Computed values

rhombohedral Na2NiBeGa4As3 in R3m | r2SCAN | density: 4.89 g/cm³ | energy above competing phases: 33 meV/atom | cohesive energy: 3.21 eV/atom | states at Fermi level: 0.08 per eV per atom